Cr2SeS3 [P3m1] was studied in r2SCAN+rVV10 shifted to the HSE06 gap, where its calculated energy difference ΔE (absorption onset minus band gap) equals 0.10 eV, its E_onset (direct absorption, α = 10/μm) equals 1.01 eV, its α_dir(589 nm) equals 20 per μm and its ideal solar cell efficiency for a 0.5 μm thick absorber with direct absorption only equals 19.1 %. Ca2ScTcO6 [No. 14] was studied in r²SCAN, where its total magnetic moment per atom equals 0.20 μ_B/atom. SrZn2GaGe [No. 107] was studied in PET-OMAD-S (machine-learned potential), where its average volume per atom equals 19.6 Å^3/atom. Fe3Ge2 [No. 187] was studied in r²SCAN, where its minimum Fe–Ge interatomic distance equals 2.31 Å and its closest Fe–Fe contact distance equals 2.41 Å. Within r2SCAN with HSE06 band edges, vanadium at the tin position in stannite copper magnesium tin sulfide is found to have an emission linewidth at 300 K for electron capture by the +1 charge state of 0.23 eV. K3Sr2PdO6 [C2/m] was studied in r²SCAN, where its site-projected magnetic moment of Pd equals 0.31 μ_B. Within r²SCAN, a neutral vacancy on the iridium sublattice in Ba2SrIrO6 [No. 12] (Ir-rich) is found to have a formation energy of the unrelaxed defect of 12.36 eV and a total magnetic moment change ΔM of 1 μ_B. Within r²SCAN, Ti4MoC5 [R-3m] is found to have a heat of formation of -0.80 eV/atom. Within r2SCAN's bands fitted to HSE06's (with spin-orbit coupling), HgTe4 [P3121] (temperature: 300, bands: hse06, carriers: electrons, doping: 19) is found to have an E_CBM − E_VBM of the bands used (HSE06+SOC) of 1.07 eV. Within r²SCAN, La2CuSiN [No. 11] is found to have a Bader volume averaged over La sites of 22.3 Å³, a Bader volume averaged over Cu sites of 16.3 Å³, a Bader volume averaged over Si sites of 29.3 Å³ and a Bader volume averaged over N sites of 15.4 Å³. CaAu3 [P63/mmc] was studied in r²SCAN, where its closest Au–Au contact distance equals 2.94 Å and its minimum Ca–Au interatomic distance equals 3.03 Å. Within r²SCAN, a neutral vacancy on the molybdenum sublattice (next to 6 C) in NbMo3C2N2 [No. 187] (32-atom cell, from the pure elements) is found to have a ΔEf of 5.99 eV.